Simulation summary

At the r²SCAN level, Heusler SnTiRu2 shows a volume of the unit cell of 244.7 Å³ and a number of atoms in the cell of 16.
At the LDA level, HfZrAu2 [P4mm] shows a unit cell volume of 73.56 Å³ and a number of formula units Z of 1.